Simulation summary

r2SCAN+rVV10 run on Ra4UN4 [C2/m] finished: unit cell volume (Z = 2) = 501.8 Å³
r²SCAN run on hexagonal TlCl [P6_3/mmc] finished: unit cell volume = 265.4 Å³, number of atoms in the cell = 8
r²SCAN run on cubic NaBaHfBiO6 [F-43m] finished: unit cell volume (Z = 4) = 570.5 Å³
r²SCAN run on Mg4Pd2GaAl [P-6m2] finished: unit cell volume = 143.1 Å³, number of atoms in the cell = 8
r2SCAN+rVV10 run on CuZnBr3 [C222] finished: unit cell volume (20 atoms) = 511.0 Å³, volume per atom = 25.55 Å³
SOGGA run on cubic HfRu3N4 [Pm-3m] finished: unit cell volume = 80.14 Å³, number of formula units Z = 1, volume per atom = 10.02 Å³
r2SCAN+rVV10 run on Mg3Ga2Sb2TeSe2 [Imm2] finished: unit cell volume (Z = 2) = 572.6 Å³
PBEsol+D3(BJ) run on HgGa2Se4 [P-42m] finished: unit cell volume (7 atoms) = 171.6 Å³, volume per atom = 24.51 Å³
r2SCAN+SOC run on CrSi2-type TaGe2 finished: unit cell volume (9 atoms) = 144.2 Å³, volume per atom = 16.03 Å³
PBE run on monoclinic Gd2OS2 [P2_1/c] finished: unit cell volume (Z = 4) = 403.4 Å³, volume per atom = 20.17 Å³
r²SCAN run on Ir2Ni2GeSi [P4mm] finished: unit cell volume (6 atoms) = 76.19 Å³
PBEsol run on orthorhombic ordered Ga0.5Al0.5BP2 [Amm2] finished: unit cell volume (16 atoms) = 249.2 Å³
r²SCAN run on triclinic Ga27As26N [P1] finished: unit cell volume = 1199 Å³, number of formula units Z = 1, volume per atom = 22.20 Å³
r2SCAN+rVV10 run on alpha-MgH2 [P42/mnm] finished: unit cell volume (6 atoms) = 59.88 Å³
r²SCAN run on V11Co [Immm] finished: unit cell volume = 309.2 Å³, number of atoms in the cell = 24, volume per atom = 12.88 Å³
r²SCAN run on NiGe3P4 [I-42m] finished: unit cell volume (Z = 2) = 301.3 Å³
PBE run on MgCd3Zn2S6 [P3m1] finished: unit cell volume = 282.6 Å³, number of formula units Z = 1
r²SCAN run on tetragonal Th2Tl [I4/mcm] finished: unit cell volume (Z = 4) = 374.9 Å³
r²SCAN run on tetragonal YPt7Ge2 [I4/mmm] finished: unit cell volume = 336.6 Å³, number of formula units Z = 2, volume per atom = 16.83 Å³
HSE06 run on monoclinic AuGaS2 [Cc] finished: unit cell volume = 362.3 Å³, number of atoms in the cell = 16, volume per atom = 22.64 Å³
HSE06 run on triclinic AgBi2SbO4(TeO3)2 [P-1] finished: unit cell volume = 237.8 Å³, number of formula units Z = 1
r²SCAN run on LuNiAl4 [Cmcm] finished: unit cell volume = 396.2 Å³, number of atoms in the cell = 24, volume per atom = 16.51 Å³
PBEsol run on Ag2CoSnS4 [I-42m] (remark: not the ground state) finished: unit cell volume = 343.2 Å³, number of atoms in the cell = 16, volume per atom = 21.45 Å³
PBEsol run on LaCuGa3 [Fmm2] finished: unit cell volume (20 atoms) = 371.6 Å³, volume per atom = 18.58 Å³